With PBE, we obtain for MoP$_2$ (Cmc2$_1$) a conventional cell volume of 177.7 Å³ and a number of formula units Z of 4. Calculations on Mo$_3$O$_8$ (P2$_1$/m) with r²SCAN+U yield a conventional cell volume of 1145 Å³, a number of atoms in the cell of 88 and a volume per atom of 13.01 Å³. With optB88-vdW, we obtain for TaTi$_3$Si$_3$Ge (Pm) a conventional cell volume of 124.7 Å³ and a number of atoms in the cell of 8. With r2SCAN, we obtain for SrPdPtGa$_5$ (Imm2) a conventional cell volume (Z = 2) of 301.4 Å³. With MACE-MPA-0 (machine-learned potential), we obtain for W$_2$MnB$_2$ (P4/mbm) a conventional cell volume of 104.6 Å³ and a number of formula units Z of 2. With revTPSS, we obtain for Na$_2$O (Fm$\bar{3}$m) a conventional cell volume (Z = 4) of 171.8 Å³ and a volume per atom of 14.32 Å³. Calculations on IrPdGa$_2$ (Fm$\bar{3}$m) with r2SCAN yield a conventional cell volume (16 atoms) of 227.7 Å³. With MACE-MPA-0 (machine-learned potential), we obtain for SnZnSSe (P63mc) a conventional cell volume (Z = 2) of 229.5 Å³. Calculations on CeTaN$_2$S (P4mm) with r2SCAN yield a conventional cell volume of 88.40 Å³ and a number of atoms in the cell of 5. Calculations on BaAg$_2$GeS$_4$ (I$\bar{4}$2m) with r²SCAN+rVV10 yield a conventional cell volume (Z = 2) of 371.8 Å³. With r²SCAN+rVV10, we obtain for Ag3GaSnO5 (I4mm) a conventional cell volume of 270.8 Å³ and a number of atoms in the cell of 20. With PBEsol, we obtain for CuPt-ordered InP$_{0.5}$As$_{0.5}$ (R3m) a conventional cell volume (hexagonal axes, 12 atoms) of 321.5 Å³ and a volume per atom of 26.79 Å³.